crystal	symmetry	system	method	remark	result
Y4SiTe2Se	P2/m	-	r2SCAN+rVV10	-	absorption cross section per particle volume (C_abs/V) for a small sphere immersed in water, 400 to 700 nm 16 μm²/μm³; absorption cross section per particle volume (C_abs/V) for a small sphere immersed in water, 700 to 1350 nm 13 μm²/μm³
Zn5STe4	R3m	-	MACE-MPA-0 (machine-learned potential)	-	V/N 28.0 Å³ per atom
UNi2In	Fm-3m	+3.6% biaxial strain in the (001) plane	GGA-PBEsol	without LO-TO splitting	highest Γ-point phonon frequency 169 1/cm
Ba3Au2Zn3	Cmcm	-	r²SCAN	-	DOS at the Fermi level 0.74 per eV per atom
Y6As2PSe3	C2/m	-	r²SCAN	-	imaginary part of the interband dielectric function at 3 eV 5.7; imaginary part of the interband dielectric function at 5 eV 8.1
CrNbS4	P2/m	-	r2SCAN+rVV10	-	net magnetic moment μ 0.00 μB/atom
RuIn2	P4/mmm	-	r²SCAN	-	intensity reflection coefficient at 450 nm 29 %; intensity reflection coefficient at 550 nm 30 %; intensity reflection coefficient at 633 nm 36 %; intensity reflection coefficient at 650 nm 37 %
La2NiO4	P42/ncm	-	HSE	-	high-frequency relative permittivity 4.59; optical index n 2.14; refractive index anisotropy (Δn) 0.073; normal-incidence reflectivity from ε_∞ 0.132; electronic polarisability 12.4 Å³ per formula unit